Calculated properties

CsNi4F13 in I-4 by PBE+U → net magnetic moment 0.00 μB per formula unit
Ba₂Hf₃Nb₄O₁₈ in P2₁/c, no. 14 by DFT (r2SCAN) → total magnetic moment 0.00 μB/formula unit
K2Na2BaP2 in R-3m by r2SCAN+rVV10 → total spin moment 0.00 μB/formula unit
Co₃Ga₂Ge₂ in R3̄m, no. 166 by r2SCAN+rVV10 → total spin moment 0.00 μB/formula unit
S₂₇V₁₃ in P1̄, no. 2 by DFT (r2SCAN) → magnetic moment 19.00 μB per formula unit
Bi₂Pb₁₂Se₁₅ in I4/m, no. 87 by r2SCAN+rVV10 → net magnetic moment 0.00 μB per formula unit
Fe5Co7Si8 in P2/m by DFT (r2SCAN) → net moment 15.0 μB/formula unit
I₂InRb in P4/mmm, no. 123 by r2SCAN+rVV10 → magnetic moment 0.00 μB/formula unit
C₂CoLu in Amm2, no. 38 by vdW-DF-cx → total magnetic moment 0.00 μB/formula unit
MoPoSe2 in P-6m2 by r2SCAN+rVV10 → net magnetic moment 0.00 μB per formula unit
Ac₅Se₄Si in I4/m, no. 87 by r2SCAN+rVV10 → net moment 0.00 μB per formula unit
Ba3CaP2Cl2 in Cm by r2SCAN+rVV10 → net moment 0.00 μB per formula unit
Ru6Rh7Co in P3m1 by DFT (PBEsol) (remark: another spin order may be lower) → total magnetic moment 1.54 μB/formula unit
paratellurite (tellurium(IV) oxide) by r2SCAN+rVV10 → net magnetic moment 0.00 μB per formula unit
Al₂Sr₃Zn₄ in C2/m, no. 12 by DFT (r2SCAN) → net magnetic moment per formula unit 0.00 μB
La₆NV in P2/c, no. 13 by DFT (r2SCAN) → total spin moment 0.00 μB per formula unit